* CaAc2InN in P4/mmm: r²SCAN+rVV10 DOS(EF) 0.18 per eV per atom
* vanadium phosphide V4P3 in C2/m: DFT (r2SCAN) DOS(EF) 0.53 per eV per atom